Calculated properties

crystal, space group, functional, result
orthorhombic RuCoAl2, "Cmmm, no. 65", hybrid DFT (HSE06), unit cell volume (8 atoms) 97.85 Å³
cubic LaSi2, "P4332, no. 212", DFT (r2SCAN), unit cell volume 266.8 Å³; number of atoms in the cell 12
orthorhombic BeHg4STe4, "Imm2, no. 44", PET-OMat-S (machine-learned potential), unit cell volume 629.9 Å³; number of atoms in the cell 20
orthorhombic CoRu3, "Cmmm, no. 65", DFT (r2SCAN), unit cell volume 103.3 Å³; number of formula units Z 2; volume per atom 12.91 Å³
monoclinic Ca2V2O7, "C2/m, no. 12", DFT (r2SCAN), unit cell volume 323.4 Å³; number of atoms in the cell 22
Ti2TaP, Cmcm, hybrid DFT (HSE06), unit cell volume (16 atoms) 244.6 Å³; volume per atom 15.29 Å³
tetragonal ZnBeSe2, "I-42d, no. 122", B3LYP, unit cell volume 329.4 Å³; number of atoms in the cell 16
AlTaO4, F-43m, PBEsol+U, unit cell volume 569.0 Å³; number of formula units Z 4
β-Ga2O3, "C2/m, no. 12", SevenNet-0 (machine-learned potential), unit cell volume 219.2 Å³; number of atoms in the cell 20
trigonal Nb5WC3N3, "P3m1, no. 156", TPSS, unit cell volume 129.8 Å³; number of atoms in the cell 12
monoclinic Sn2Ge4Se2Te3S, "Cm, no. 8", DFT (r2SCAN), unit cell volume (Z = 2) 654.0 Å³
tetragonal VTiCN, "I41md, no. 109", SevenNet-l3i5 (machine-learned potential), unit cell volume (16 atoms) 150.8 Å³
monoclinic NaAuPaTe3, "P21/m, no. 11", r2SCAN+rVV10, unit cell volume 366.4 Å³; number of atoms in the cell 12
orthorhombic Zr4Al2S, "Amm2, no. 38", r2SCAN+rVV10, unit cell volume (14 atoms) 281.7 Å³
orthorhombic Hg2ZnS3, "Cmc21, no. 36", hybrid DFT (HSE06), unit cell volume (Z = 4) 569.9 Å³
LaFe4P12, Im-3, DFT (r2SCAN), unit cell volume (34 atoms) 475.3 Å³